[r²SCAN] Ba2AgAu (P21/m): convex hull distance ΔE_hull = 0.0 meV atom⁻¹, atomisation energy per atom = 3.12 eV atom⁻¹, total density of states (TDOS) at EF = 0.63 per eV per atom, γ_bare = 5.92 mJ/(mol K²), theoretical density = 6.91 g/cm^3, formation enthalpy with spin-orbit coupling = -0.526 eV atom⁻¹
[r²SCAN] ScNi4Ga2Al (R-3m): convex hull distance ΔE_hull = 58 meV atom⁻¹, atomisation energy per atom = 4.52 eV atom⁻¹, total density of states (TDOS) at EF = 0.47 per eV per atom, γ_bare = 8.80 mJ/(mol K²), theoretical density = 7.31 g/cm^3
[r²SCAN] Mg2AuGe (P4/mmm): convex hull distance ΔE_hull = 118 meV atom⁻¹, atomisation energy per atom = 3.00 eV atom⁻¹, total density of states (TDOS) at EF = 0.31 per eV per atom, γ_bare = 2.88 mJ/(mol K²), theoretical density = 7.23 g/cm^3, formation enthalpy with spin-orbit coupling = -0.324 eV atom⁻¹
[r²SCAN] Y2MgSn2 (P4/mbm): convex hull distance ΔE_hull = 15 meV atom⁻¹, atomisation energy per atom = 4.03 eV atom⁻¹, total density of states (TDOS) at EF = 0.30 per eV per atom, γ_bare = 3.55 mJ/(mol K²), theoretical density = 5.52 g/cm^3, formation enthalpy with spin-orbit coupling = -0.736 eV atom⁻¹
[r²SCAN+U] Mn7Sb(PO4)12 (P1): convex hull distance ΔE_hull = 66 meV atom⁻¹, total density of states (TDOS) at EF = 0.30 per eV per atom, γ_bare = 48.3 mJ/(mol K²), theoretical density = 3.49 g/cm^3
[r²SCAN] VFe3Co2 (C2/m): convex hull distance ΔE_hull = 85 meV atom⁻¹, atomisation energy per atom = 4.79 eV atom⁻¹, total density of states (TDOS) at EF = 0.57 per eV per atom, γ_bare = 8.04 mJ/(mol K²), theoretical density = 7.97 g/cm^3
[r²SCAN] Mg3ZrRh2 (Amm2): convex hull distance ΔE_hull = 100 meV atom⁻¹, atomisation energy per atom = 4.08 eV atom⁻¹, total density of states (TDOS) at EF = 0.36 per eV per atom, γ_bare = 5.16 mJ/(mol K²), theoretical density = 5.70 g/cm^3
[r²SCAN] Fe5GeB2 (I4/mcm): convex hull distance ΔE_hull = 37 meV atom⁻¹, atomisation energy per atom = 5.11 eV atom⁻¹, total density of states (TDOS) at EF = 0.47 per eV per atom, γ_bare = 8.88 mJ/(mol K²), theoretical density = 7.55 g/cm^3
[r²SCAN] LuTl3 (Pm-3m): convex hull distance ΔE_hull = 11 meV atom⁻¹, atomisation energy per atom = 2.81 eV atom⁻¹, total density of states (TDOS) at EF = 0.48 per eV per atom, γ_bare = 4.56 mJ/(mol K²), theoretical density = 12.67 g/cm^3, formation enthalpy with spin-orbit coupling = -0.204 eV atom⁻¹
[r²SCAN] La3CoAl3Ge2 (P-62m): convex hull distance ΔE_hull = 88 meV atom⁻¹, atomisation energy per atom = 4.56 eV atom⁻¹, total density of states (TDOS) at EF = 0.30 per eV per atom, γ_bare = 6.39 mJ/(mol K²), theoretical density = 5.84 g/cm^3
[r²SCAN] MnNi5 (Cm): convex hull distance ΔE_hull = 86 meV atom⁻¹, atomisation energy per atom = 4.47 eV atom⁻¹, total density of states (TDOS) at EF = 0.94 per eV per atom, γ_bare = 13.38 mJ/(mol K²), theoretical density = 8.73 g/cm^3
[r²SCAN] CaEu2YbAs2O (Immm): convex hull distance ΔE_hull = 4 meV atom⁻¹, atomisation energy per atom = 4.39 eV atom⁻¹, total density of states (TDOS) at EF = 0.25 per eV per atom, γ_bare = 4.06 mJ/(mol K²), theoretical density = 6.87 g/cm^3, formation enthalpy with spin-orbit coupling = -1.952 eV atom⁻¹